Simulation summary

In experiments on TiS2 (P-3m1), the bulk modulus is 45.9 GPa. rev-vdW-DF2 predicts that 1T-titanium disulfide (P-3m1) has a bulk modulus of 42 GPa.